compound & symmetry & functional & result \\
\hline
hexagonal RbCd(CO$_3$)F & P-6c2 & r²SCAN & electrons per atom (filled shells, O 2p) 4.9; band centre from the valence band top (filled shells, O 2p) -2.93 eV; electrons per atom (filled shells, F 2p) 5.8; band centre from the valence band top (filled shells, F 2p) -2.42 eV \\
hexagonal Ba$_3$NiSb$_2$O$_9$ & P6$_3$/mmc & r2SCAN+U & electrons per atom (filled shells, Sb 5p) 1.1; band centre from the valence band top (filled shells, Sb 5p) -4.21 eV; electrons per atom (filled shells, O 2p) 5.2; band centre from the valence band top (filled shells, O 2p) -1.83 eV \\
tetragonal Pt$_9$Sn$_2$Sb & P4/mmm & r²SCAN & electrons per atom (filled shells, Sb 5s) 1.7; band centre from the Fermi level (filled shells, Sb 5s) -10.77 eV; electrons per atom (filled shells, Sb 5p) 3.0; band centre from the Fermi level (filled shells, Sb 5p) -6.28 eV \\
orthorhombic Hf$_3$Ir$_5$ & Cmmm & r²SCAN & electrons per atom (filled shells, Hf 5d) 3.0; band centre from the Fermi level (filled shells, Hf 5d) -3.56 eV; electrons per atom (filled shells, Ir 5d) 7.9; band centre from the Fermi level (filled shells, Ir 5d) -3.23 eV \\
tetragonal La$_2$MgPd & P4/mmm & r²SCAN & electrons per atom (filled shells, La 5d) 2.4; band centre from the Fermi level (filled shells, La 5d) -1.61 eV; electrons per atom (filled shells, La 4f) 0.2; band centre from the Fermi level (filled shells, La 4f) -1.41 eV; electrons per atom (filled shells, Pd 4d) 9.2; band centre from the Fermi level (filled shells, Pd 4d) -3.18 eV \\
orthorhombic Ac$_2$PaSnN$_5$ & Cmc2$_1$ & r²SCAN & electrons per atom (filled shells, N 2p) 3.9; band centre from the valence band top (filled shells, N 2p) -1.69 eV \\
orthorhombic BaPdGa$_3$ & Cmcm & r²SCAN & electrons per atom (filled shells, Ba 5p) 5.9; band centre from the Fermi level (filled shells, Ba 5p) -13.16 eV; electrons per atom (filled shells, Pd 4d) 9.3; band centre from the Fermi level (filled shells, Pd 4d) -3.04 eV; electrons per atom (filled shells, Ga 4s) 1.2; band centre from the Fermi level (filled shells, Ga 4s) -5.90 eV \\
tetragonal Ba$_4$Bi$_3$O$_{10}$ & I4/mmm & r²SCAN & electrons per atom (filled shells, Ba 5p) 5.9; band centre from the Fermi level (filled shells, Ba 5p) -12.87 eV; electrons per atom (filled shells, Bi 6s) 1.4; band centre from the Fermi level (filled shells, Bi 6s) -9.07 eV; electrons per atom (filled shells, Bi 6p) 1.2; band centre from the Fermi level (filled shells, Bi 6p) -5.27 eV \\
cubic Mn$_5$AuS$_8$ & F-43m & r²SCAN & electrons per atom (filled shells, Mn 3d) 5.3; band centre from the Fermi level (filled shells, Mn 3d) -3.45 eV; electrons per atom (filled shells, Au 5d) 9.4; band centre from the Fermi level (filled shells, Au 5d) -4.20 eV; electrons per atom (filled shells, S 3p) 4.8; band centre from the Fermi level (filled shells, S 3p) -3.75 eV \\
tetragonal BaIn$_6$Bi$_2$ & P4/mmm & r2SCAN+rVV10 & electrons per atom (filled shells, Ba 5p) 6.0; band centre from the Fermi level (filled shells, Ba 5p) -14.29 eV; electrons per atom (filled shells, In 5s) 1.3; band centre from the Fermi level (filled shells, In 5s) -4.55 eV; electrons per atom (filled shells, In 5p) 1.7; band centre from the Fermi level (filled shells, In 5p) -3.67 eV \\
monoclinic CsTl$_2$BiF$_6$ & P2$_1$/c & r²SCAN & electrons per atom (filled shells, Cs 5p) 5.9; band centre from the valence band top (filled shells, Cs 5p) -6.38 eV; electrons per atom (filled shells, Tl 6s) 1.9; band centre from the valence band top (filled shells, Tl 6s) -2.52 eV; electrons per atom (filled shells, Tl 6p) 0.4; band centre from the valence band top (filled shells, Tl 6p) -3.05 eV \\
aragonite-type AmBO$_3$ & - & r²SCAN & electrons per atom (filled shells, Am 6d) 1.1; band centre from the valence band top (filled shells, Am 6d) -4.72 eV; electrons per atom (filled shells, Am 5f) 6.2; band centre from the valence band top (filled shells, Am 5f) -0.50 eV; electrons per atom (filled shells, B 2p) 1.0; band centre from the valence band top (filled shells, B 2p) -5.96 eV \\